Simulation summary

- ordered Mg0.5Hg0.5Se in P3m1: HSE06 calculated smallest direct gap 1.14 eV, calculated fundamental gap including spin–orbit effects 1.03 eV, calculated spin-orbit-corrected direct band-gap energy 1.03 eV
- Bi2IO4Yb in P4/mmm: r2SCAN E_f -1.95 eV/atom
- W2MoS5Te in P3m1: HSE06+D3(BJ) average electron effective mass 0.37 m_e
- K2O7SrU2 in I4/mmm: r²SCAN+U U–O nearest-neighbor distance 1.99 Å, K–O nearest-neighbor distance 2.63 Å, Sr–O nearest-neighbor distance 2.87 Å
- Te3V2 in C2/m: rVV10 E_f -0.23 eV/atom
- NiCu4Al2 in R3m, (11-20) surface, 4.0 Å film: PBEsol work function 4.55 eV
- H2PPd6 in P2221: anisotropic Eliashberg theory in r²SCAN anisotropic Migdal–Eliashberg critical temperature Tc (r²SCAN, SOC-corrected where applicable) 0.1 K
- ordered Mg0.75Cd0.25Te in P-4m2: r²SCAN+rVV10 ratio of bulk to shear moduli (K/G) 2.99, longitudinal wave velocity 3.65 km s⁻¹, vt 1.76 km s⁻¹, average sound velocity 1.97 km s⁻¹, Debye temperature 182 K, κph,min 0.38 W m-1 K-1
- GeO6Ta2 in Cc, Ge_i: r²SCAN with HSE06 band edges (remark: further charges may be stable) transition level ε(4+/2+) measured from the VBM 1.42 eV, transition level ε(4+/2+) measured down from the CBM 1.88 eV, transition level ε(2+/0) measured from the VBM 3.00 eV
- ordered Cs0.75Na0.25Se in Immm: PBEsol harmonic mean of the directional hole effective masses 0.989 m_e
- FeO8Pt3(0001) slab in P63mc, top layer 3 O, then O and, on the other side, top layer Fe, then 4 O: r2SCAN surface energy averaged over both terminations 0.41 J/m2, average tensile surface stress (τ11 + τ22)/2 -0.6 N/m
- Ga4HgSb4Te in R3m, V_Ga, site 3a at 0 0 0.2: r²SCAN+rVV10 with HSE06 band edges transition level ε(0/-) measured from the VBM 0.02 eV, transition level ε(0/-) measured down from the CBM 0.55 eV, transition level ε(-/2-) measured from the VBM 0.14 eV, transition level ε(-/2-) measured down from the CBM 0.43 eV, transition level ε(2-/3-) measured from the VBM 0.39 eV, transition level ε(2-/3-) measured down from the CBM 0.19 eV
- MoPd3 in I4/mmm: r2SCAN CIELAB lightness L* 84, a* coordinate in CIELAB color space 0.00, CIELAB yellow-blue coordinate b* -7, chroma (C*ab) 7
- Cs3GeS3 in C2/m: r²SCAN+rVV10 electron density-of-states effective mass 1.2 m_e, 300 K effective density of conduction-band states NC 3.4e+19 cm^-3, energy separation between the two lowest conduction bands 0.64 eV, effective mass of holes 1.7 m_e, hole density-of-states effective mass 2.4 m_e, effective density of states in the valence band at 300 K 9.3e+19 cm^-3
- Ba2EuO6Re in I4/m: r2SCAN barium 5d density of states at the Fermi energy per eV per barium atom 0.076, europium 5d density of states at the Fermi energy per eV per europium atom 0.10, europium 4f density of states at the Fermi energy per eV per europium atom 1.83, rhenium 5d density of states at the Fermi energy per eV per rhenium atom 1.54, oxygen 2p density of states at the Fermi energy per eV per oxygen atom 0.18
- ordered MgS0.5Se0.5 in P3m1: LDA (remark: doubtful: it includes the strain energy of another functional's geometry) E_f -1.37 eV/atom